First-principles data

| Formula | Symmetry | Functional | Remark | Result |
|---|---|---|---|---|
| Ba6ZrO8 | Fm-3m | r2SCAN meta-GGA | - | magnetic moment 0.00 μB per formula unit |
| Zr₄Ni₃Rh | Pmm2, #25 | r2SCAN meta-GGA | - | net moment m per formula unit 0.00 Bohr magnetons |
| ScFeO₃ | Amm2, #38 | HSE06 hybrid DFT | not the ground state | net moment 5.0 μB/formula unit |
| ScTiCu2 | Pmma | HSE06 hybrid DFT | another spin order may be lower | total moment μ_tot 0.94 μB per formula unit |
| Ca₃NiMn₆O₁₆ | Cm, #8 | r2SCAN meta-GGA | - | total moment μ_tot 0.00 μB per formula unit |
| TaNi₁₄Si | P4/mmm, #123 | r2SCAN meta-GGA | - | total magnetic moment 6.07 μB/formula unit |
| Sc₇Ga₂Te₂ | C2/m, #12 | r2SCAN+rVV10 | the magnetic order is undecided | magnetic moment 2.55 μB/formula unit |
| EuZn₂Si₂ | Fmmm, #69 | HSE06 hybrid DFT | another spin order may be lower | total magnetic moment 7.00 μB/formula unit |
| Sr₃Co₂RuO₉ | P1, #1 | r2SCAN+U | - | net moment m per formula unit 2.00 Bohr magnetons |
| Tl3UI2F6 | C2/m | r2SCAN+U | - | total magnetic moment per formula unit 1.00 μB |
| Cr3Si | Fm-3m | DFT (PBEsol) | another spin order may be lower | total spin moment 0.97 μB per formula unit |
| Ca₂TiTcO₆ | P2₁/c, #14 | r2SCAN+U | - | magnetic moment per formula unit 0.00 μB |
| TaV₃Zr₄C₄N₄ | P3m1, #156 | DFT (PBE) | another spin order may be lower | magnetic moment 2.05 μB/formula unit |
| Mn₂CoSn | Imm2, #44 | r2SCAN meta-GGA | - | total magnetic moment 0.00 μB/formula unit |
| HfW4O12 | P-1 | HSE06 hybrid DFT | - | net magnetic moment 0.00 μB/formula unit |
| SrLa3Sb3 | P213 | r2SCAN+rVV10 | - | magnetic moment per formula unit 1.88 μB |
| Zn2NCl | Ima2 | r2SCAN+rVV10 | - | magnetic moment 0.00 μB/formula unit |
| GdIn₆GaSe₂₀ | P2₁, #4 | r2SCAN+rVV10 | the magnetic order is undecided | net magnetic moment 7.0 μB/formula unit |
| TiO2-II | Pbcn | r2SCAN+U | - | magnetic moment 0.00 μB/formula unit |
| MnFe2In3 | P4/mmm | TM | another spin order may be lower | total spin moment per formula unit 7.87 μB |
| ZnSiTeO6 | P42nm | r2SCAN meta-GGA | - | total spin moment 0.00 μB per formula unit |
| monoclinic Cr3Se4 | C2/m | LAK | - | total spin moment 10.00 μB per formula unit |
| Au₂FeGeSe₄ | Pmn2₁, #31 | mBEEF | not the ground state | magnetic moment 3.67 μB/formula unit |
| Rb₂AuBr₄ | P2/m, #10 | r2SCAN+rVV10 | - | total magnetic moment 0.00 μB per formula unit |